Calculated properties

the RPA on the spins' coupling (on r2SCAN+U's orbitals) run on trigonal Ba3NiTa2O9 (barium nickel tantalate) [P-3m1] finished: E_AFM − EFM (RPA) = -1 meV per magnetic atom